Calculated properties

Crystal & Symmetry & Theory & Result \\
\hline
KSbS$_{2}$ & #15 & PET-MAD-S 1.6+D3(BJ) (machine-learned potential) & unit-cell volume (Z = 4) 457.1 Å³ \\
RhBi$_{3}$ & #204 & DFT (r2SCAN) & unit cell volume 913.3 Å³; number of atoms in the cell 32 \\
Mo4Ag & I4/mmm & SevenNet-l3i5 (machine-learned potential) & cell volume 172.4 Å³; number of formula units Z 2 \\
PtCu$_{6}$Ga & #187 & PET-OMat-S (machine-learned potential) & unit cell volume (8 atoms) 102.4 Å³ \\
In$_{4}$Al$_{2}$PBi$_{5}$ & #156 & DFT (LDA) & unit cell volume 391.1 Å³; number of atoms in the cell 12 \\
MgHfNi$_{2}$ & #123 & DFT (PBEsol) & unit-cell volume (Z = 1) 58.14 Å³ \\
ZrScAg$_{2}$Ga$_{2}$ & #12 & DFT (PBEsol) & unit cell volume 214.6 Å³; number of atoms in the cell 12; volume per atom 17.88 Å³ \\
La$_{2}$PbSnO$_{6}$ & #148 & MACE-MPA-0 (machine-learned potential) & conventional cell volume (hexagonal axes) 501.1 Å³; number of atoms in the cell 30 \\
BiSbS$_{2}$I$_{2}$ & #26 & PBEsol+D3(BJ) & volume of the conventional unit cell 325.3 Å³; number of atoms in the cell 12 \\
Ga$_{2}$SiTe & #122 & DFT (r2SCAN) & unit-cell volume 412.6 Å³; number of formula units Z 4; volume per atom 25.79 Å³ \\
KHSeO3 & P-1 & r²SCAN+rVV10 & cell volume V 171.4 Å³; number of formula units Z 2 \\
PtIn$_{32}$Sb$_{31}$ & #8 & r²SCAN+rVV10 & volume of the unit cell 4406 Å³; number of atoms in the cell 128 \\
CsHf$_{3}$Bi$_{4}$Sb & #47 & DFT (r2SCAN) & unit cell volume 307.9 Å³; number of atoms in the cell 9 \\
MnFe$_{6}$Pt$_{2}$Pd & #99 & PET-OMat-S (machine-learned potential) & volume of the conventional unit cell (Z = 1) 129.5 Å³ \\
spinel cadmium thioaluminate & - & DFT (PBEsol) & volume of the conventional unit cell 1078 Å³; number of formula units Z 8 \\
Mg$_{2}$TiGa & #123 & DFT (r2SCAN) & cell volume V 71.96 Å³; number of formula units Z 1 \\
CaTiH$_{4}$ & #166 & HISS & unit cell volume (hexagonal axes, 18 atoms) 166.3 Å³ \\
Ti$_{2}$WAl$_{5}$ & #25 & hybrid DFT (HSE06) & cell volume 124.1 Å³; number of formula units Z 1 \\
Pb$_{2}$CdSnSe$_{4}$ & #160 & DFT (PBEsol) & cell volume (hexagonal axes) 631.5 Å³; number of atoms in the cell 24; volume per atom 26.31 Å³ \\
AgMgBi & #12 & N12 & unit cell volume (Z = 4) 287.9 Å³ \\
Hf2WCN2 & P3m1, No. 156 & DFT (r2SCAN) & unit-cell volume (6 atoms) 68.48 Å³ \\
La$_{2}$Y$_{2}$Pb$_{2}$C & #139 & DFT (r2SCAN) & conventional cell volume 405.3 Å³; number of formula units Z 2 \\
ordered W$_{0.25}$Mo$_{0.75}$Se$_{2}$ & #6 & rev-vdW-DF2 & unit cell volume (12 atoms) 252.2 Å³ \\
ScB$_{4}$N$_{5}$ & #119 & SG4 & unit cell volume 141.7 Å³; number of formula units Z 2 \\